First-principles data

With r2SCAN+rVV10 with HSE06 band edges, we obtain for a Bi dopant on an In site in zinc blende InAs (under the most favorable growth conditions for the defect) (remark: further charges may be stable) a ΔE_f(q = +2) with the Fermi energy at the VBM of 0.66 eV and a ΔE_f(q = +1) with the Fermi energy at the VBM of 0.69 eV.
With r2SCAN+rVV10, we obtain for SrK4Br6 (No. 167) an E(VB) − E(VB−1) of 0.00 eV.
Calculations on V3Cs2O8 (No. 100) with HSE06 hybrid DFT yield a largest absolute integrated magnetization in any V atomic sphere of 0.68 Bohr magnetons.
Calculations on C15H11AgCl3N5O3 (No. 2) with HSE06 hybrid DFT yield a theoretical smallest valence-to-conduction band separation at the same k-point of 2.93 eV and a bandgap calculated with spin–orbit coupling (SOC) of 2.92 eV.
With r2SCAN meta-GGA, we obtain for CuFe3Sb4Te4 (No. 6) (remark: not the ground state) an average distance between each Sb atom and its closest neighbour of 2.556 angstrom.
Calculations on NpHgPb2O8 (No. 65) with r2SCAN meta-GGA yield a conduction-band effective mass of 1.50 m0.
With r2SCAN+rVV10 shifted to the HSE06 gap, we obtain for Cu2SnTe2 (C2/c) a long-wavelength refractive index of 4.78, an electronic contribution to the dielectric constant of 22.8, a n(589 nm) of 3.63, a Δn(λ → ∞) of 1.980, an optical birefringence at 589 nm of 2.602 and a photon energy at which the direct absorption coefficient reaches 1 μm⁻¹ of 0.61 eV.
Calculations on HfSiSe (No. 129) (fixed HfGeSe cell) with WC yield a theoretical bandgap of 0.00 eV.
With a dielectric-dependent hybrid with spin–orbit coupling, we obtain for BaZr0.75Ti0.25O3/YScO3 on PrScO3(001) (remark: this method failed a lab check: barrier for electrons) a band offset CBM(second layer) − CBM(first layer) of 2.097 eV.
Calculations on Y2GeO5(20-1) (C2/c) covered by AlN(10-10) (P6_3mc) with r2SCAN+rVV10 with HSE06 band edges yield a band offset VBM(film) − VBM(substrate) of 0.99 eV and a band offset CBM(film) − CBM(substrate) of 0.78 eV.
With r2SCAN meta-GGA, we obtain for Zr4MnBi (Pnma) a 6p-projected electron count per Bi site in the occupied bands of 3.6 and a Bi 6p-band center vs. E_F (occupied states) of -3.43 eV.
Calculations on the (1 1 4) face of AlZn2Ni5 (No. 139) (AlZn2Ni5-terminated, with AlZn2Ni5 beneath) with r2SCAN meta-GGA yield an E_surf of 1.85 J/m².
With r2SCAN meta-GGA, we obtain for Ga4Zr5Si (No. 63) a mean atomic volume of 18.9 Å³/atom.
With r2SCAN+rVV10, we obtain for MnMgTe2 (No. 115) a Mn NQCC (absolute value) of 2.44 MHz, a Mn NQR frequency ν_NQR (highest line) of 0.731 MHz, an electric field gradient V_zz at Te of -2.38 ×10²¹ V/m² and a (V_xx − V_yy)/V_zz at the Te site of 0.97.
With HSE06 hybrid DFT, we obtain for the (1 0 -1) face of K4Mo2O6S2·3H2O (No. 15) (K-terminated, with S beneath, from the bulk band edges) a valence band maximum below the vacuum level of 6.24 eV.
Calculations on the (0 0 1) face of ordered RhAs0.5Sb0.5 (No. 14) (8.7 Å thick layer) with r2SCAN meta-GGA yield an E_surf of 1.50 J/m².